DFT results

We ran r2SCAN+rVV10 with HSE06 band edges on magnesium on the silver site (Mg_Ag) in tetragonal AgMg2InTe4 (space group I-42m) (in the growth that favours it most) (remark: further charges may be stable) and found that its energy of formation for net charge +1 with the electron chemical potential at the VBM is -0.89 eV and its energy of formation for net charge -1 with the electron chemical potential at the VBM is 3.20 eV.

We ran r²SCAN on a (110) slab of inverse perovskite Er3InN and found that its surface energy γ is 1.6 J/m^2.

When half-Heusler ZrPtSn (at 600 K) is calculated with r²SCAN, the Λ_median of heat-carrying phonons is 30 nm, the κ-weighted median phonon speed is 2.2 km s⁻¹ and the median relaxation time τ of the heat carriers is 12 ps.

We ran r²SCAN on tetragonal Co3RhAl4 (space group P4/mmm) and found that its bulk modulus K is 192 GPa.

When the junction between Bi0.5La0.5GaO3 and lead titanate on SrTiO3(001) is calculated with a dielectric-dependent hybrid + spin-orbit coupling, the valence-band offset (Bi0.5La0.5GaO3 minus PbTiO3) is -0.500 eV, the theoretical band gap of Bi0.5La0.5GaO3 is 4.110 eV and the theoretical band gap of PbTiO3 is 2.410 eV.

When monoclinic Li2PbSiSe2S2 (space group C2) is calculated with r²SCAN, the hole effective mass mh* at 17° from [100] is 0.48 m0, the b-axis hole mass mh,b is 0.58 m0 and the effective mass of holes at 17° to the ab-plane normal is 1.1 m0.

We ran r2SCAN+rVV10 on a random substitutional alloy of SnO0.513S1.487 (space group P-3m1) and found that its ΔEf is -0.8 eV per atom.

We ran r2SCAN+rVV10 on the potassium(110)–Hf-ended aluminium diboride-structured hafnium diboride (0001) interface and found that its W_sep is 1.15 J/m^2, its interfacial work of adhesion (bounded above by 2γ of the metal) is 0.26 J/m^2, its contact angle θ is 0 ° and its interface distance d_int is 3.41 Å.

We ran r²SCAN on monoclinic Mg3In4Sn (space group C2/m) and found that its interband contribution to ε2 at 0.5 eV is 154, its interband contribution to ε2 at 0.75 eV is 86, its interband contribution to ε2 at 1 eV is 51, its interband contribution to ε2 at 1.25 eV is 46, its interband contribution to ε2 at 1.5 eV is 40 and its interband contribution to ε2 at 2 eV is 20.

We ran r²SCAN on orthorhombic KCaReH9 (space group Pnma) and found that its Fermi-level density of states is 0.12 per eV per atom.

When tetragonal RbEuBi (space group P4/nmm) is calculated with r2SCAN+rVV10, the Eu quadrupolar coupling constant CQ (absolute value) is 89.5 MHz, the highest nuclear quadrupole resonance frequency of europium is 26.9 MHz, the bismuth electric field gradient (Vzz) is 12.1 ×10²¹ V/m², the EFG asymmetry parameter η at the Bi site is 0.00, the Bi quadrupolar coupling constant CQ (absolute value) is 123 MHz and the highest nuclear quadrupole resonance frequency of bismuth is 20.5 MHz.

When a titanium carbide (100) contact to monolayer tin monosulfide is calculated with r2SCAN+rVV10, the work per unit area to rigidly separate the interface is 0.607 J/m^2, the vertical distance between the monolayer and the surface is 2.953 Å, the WF of the contact is 4.639 eV and the vacuum level (VL) shift due to the added sheet is -0.126 eV.

When LuFeNO (space group P4/mmm) (spins up-down-up-down) is calculated with AM05, the DOS within ~0.4 eV of EF is 0.693 states/eV per atom, the largest atomic spin magnetic moment is 3.324 μ_B and the ΔE vs. the FM-start solution is 94.92 meV per Fe atom.

We ran r²SCAN on LaPd2Ge3 (space group I4/mmm) and found that its mean La Bader volume is 21.5 Å3, its mean Pd Bader volume is 19.8 Å3 and its mean Ge Bader volume is 19.1 Å3.

We ran r²SCAN on Dy(IO3)3 (space group P21/c) and found that its volume per atom is 15 Å³ per atom.

When Zn2TeSe (space group P-4m2) is calculated with r2SCAN+rVV10, the ΔEf is -0.7 eV per atom.

When orthorhombic Ta2O5 (space group Pmmn) is calculated with r2SCAN + spin-orbit coupling, the magnitude of the valence-band spin splitting is 0.00 meV, the valence-band spin-splitting coefficient α is 0.00 eV Å, the spin splitting of the conduction band is 0.00 meV and the conduction-band spin-splitting constant α is 0.00 eV Å.

When the 119Sn Mössbauer spectrum of monoclinic Na3Au2Sn4 (space group C2/m) is calculated with r²SCAN, the ⟨δ⟩ relative to CaSnO3 or SnO2 is 2.09 mm/s.

When conduction-band electrons in metamunirite (NaVO3) is calculated with r2SCAN + spin-orbit coupling (remark: The electrons are so heavy that they may hop rather than move in bands, which the calculation assumes), the thermopower S with 1e+18 carriers/cm³ at 900 K is -873 uV/K, the thermopower S with 1e+19 carriers/cm³ at 900 K is -675 uV/K, the thermopower S with 1e+20 carriers/cm³ at 900 K is -476 uV/K and the thermopower S with 1e+21 carriers/cm³ at 900 K is -276 uV/K.

We ran r²SCAN on monoclinic Sc4As2PS (space group P2/m) and found that its EPC constant λ is 0.18, its Σλ_ν/λ for the three lowest phonon branches (ν = 1–3) is 9 %, its superconducting Tc is 0.00 K, its Tc (anisotropic) is 0.00 K, its renormalized Sommerfeld coefficient γ0(1 + λep) is 5.1 mJ/(K² mol of formula units) and its Fermi-level density of states g(EF) summed over spin is 0.23 per eV per atom.

We ran HISS on orthorhombic ZrSnO4 (space group Cmmm) (at 4 GPa) and found that its theoretical bandgap is 5.2 eV.

When a single calcium impurity atom in orthorhombic MnAl6 (space group Cmcm) is calculated with r²SCAN (remark: it replaces Al), the solution energy at the solubility limit is 1.99 eV and the relaxation volume ΔV_rel is 19.0 Å³ per solute atom.

When CaIrPdSi2 (space group I-4m2) is calculated with r²SCAN, the reflectance at a wavelength of 450 nm is 43 %, the reflectance at a wavelength of 550 nm is 48 %, the reflectance at a wavelength of 633 nm is 61 % and the reflectance at a wavelength of 650 nm is 62 %.

We ran r²SCAN on Y3Au4Sn2Si2 (space group Immm) and found that its tin electric field gradient (Vzz) is 10.2 ×10²¹ V/m², its EFG asymmetry parameter η at the Sn site is 0.59 and its silicon electric field gradient (Vzz) is 1.15 ×10²¹ V/m².

We ran r2SCAN+rVV10 on a calcium iodide/platinum ditelluride heterobilayer and found that its interlayer binding energy per unit area is 9.79 meV/Å², its vertical distance between the layers is 3.89 Å and its dipole-induced potential step at the interface is -0.106 eV.

When Heusler Ru2FeSi is calculated with r²SCAN, the avg. imaginary dielectric constant from band-to-band transitions (800–2500 nm) is 16.5, the mean absorption cross section per unit volume of a small sphere in water at wavelengths from 700 to 1350 nm is 4.5 μm² per μm³ and the mean absorption cross section per unit volume of a small sphere in water at wavelengths from 400 to 700 nm is 8.3 μm² per μm³.

When RhPtCuIn (space group F-43m) is calculated with r²SCAN, the mean net atomic charge of Rh from Bader analysis is -0.37 e, the mean net atomic charge of Pt from Bader analysis is -0.79 e, the mean net atomic charge of Cu from Bader analysis is 0.28 e and the mean net atomic charge of In from Bader analysis is 0.88 e.

When monoclinic ZnFe(PO4)2 (space group P21/m) is calculated with HSE06, the highest Fe on-site moment magnitude within atom-centered spheres is 3.88 μ_B and the highest O on-site moment magnitude within atom-centered spheres is 0.12 μ_B.

When Ag2MnSbSe4 (space group Pmn21) is calculated with r2SCAN+rVV10, the number of electrons in occupied 4d states per Ag atom is 9.8, the Ag 4d-band center vs. EF (occupied states) is -3.68 eV, the number of electrons in occupied 3d states per Mn atom is 5.3, the Mn 3d-band center vs. EF (occupied states) is -3.11 eV, the number of electrons in occupied 5s states per Sb atom is 1.8 and the Sb 5s-band center vs. EF (occupied states) is -9.58 eV.

When cubic Ce3Cu3Sb4 (space group I-43d) (at 600 K) is calculated with r²SCAN, the frequency ω at which the normalized cumulative κL of 100 nm grains reaches 50% is 48 cm⁻¹ and the frequency ω at which the normalized cumulative κL of 100 nm grains reaches 90% is 117 cm⁻¹.

We ran r²SCAN on orthorhombic Ta4SiC2 (space group Cmcm) and found that its number of electrons in occupied 5d states per Ta atom is 4.0, its Ta 5d-band center vs. EF (occupied states) is -3.76 eV, its number of electrons in occupied 3p states per Si atom is 2.9, its Si 3p-band center vs. EF (occupied states) is -4.37 eV, its number of electrons in occupied 2p states per C atom is 3.3 and its C 2p-band center vs. EF (occupied states) is -5.05 eV.

When Ca2MnWO6 (space group R3) is calculated with r2SCAN+U, the avg. on-site spring constant k of Ca is 124 N/m, the avg. on-site spring constant k of Mn is 147 N/m, the avg. on-site spring constant k of W is 623 N/m and the avg. on-site spring constant k of O is 201 N/m.